potassium copper telluride KCu₄Te₄ in P6̄m2 | r²SCAN | calculated density 5.70 g/cm³ | energy relative to competing phases 41 meV atom⁻¹ | cohesion energy 3.11 eV/atom | DOS at the Fermi level 0.24 per eV per atom
PbTi(AsO₄)₂ in C2/m | HSE | theoretical minimum vertical gap between the valence and conduction bands 4.08 eV
cesium actinium fluoride Cs₃AcF₆ in R3̄ | HSE | theoretical band gap 7.34 eV
SrZnN in P4/nmm | r²SCAN | smallest principal value of ħω_p 0.97 eV | flat-surface solar absorptance 64 % | −ε′/ε″ (633 nm) 0.00 | reflectance at 633 nm 24 % | visible light transmission (VLT) at 10 nm film thickness 59 %